We ran r2SCAN on Ca2Pd7P4 in Pmn21 and found that its N(EF) is 0.47 per eV per atom.
We ran r2SCAN on TiRhZnAl in F-43m and found that its N(EF) is 0.13 per eV per atom.
We ran r2SCAN on Sc8C3OS4 in R-3m, no. 166 and found that its N(EF) is 0.24 per eV per atom.
We ran r2SCAN+rVV10 on Ba3Pd2As4 in C2/m and found that its N(EF) is 0.37 per eV per atom.
We ran r2SCAN on ScNiS2 in P3m1, no. 156 and found that its N(EF) is 0.54 per eV per atom.
When Mg3RhPd2 in P4/mmm is calculated with r2SCAN, the N(EF) is 0.27 per eV per atom.
When Rh4MnSr2As3 in P-4m2, no. 115 is calculated with r2SCAN, the N(EF) is 0.47 per eV per atom.
When Ni8V2Ge in C2/m, no. 12 is calculated with r2SCAN, the N(EF) is 0.79 per eV per atom.
When BiMo2S2 in P21/m is calculated with r2SCAN, the N(EF) is 0.39 per eV per atom.
We ran r2SCAN on MgNb3Co8 in P3m1 and found that its N(EF) is 0.98 per eV per atom.
We ran r2SCAN on Pd7Ba3B2 in R-3m, no. 166 and found that its N(EF) is 0.26 per eV per atom.
We ran r2SCAN on La4Fe3IrSi4 in P-4m2 and found that its N(EF) is 0.67 per eV per atom.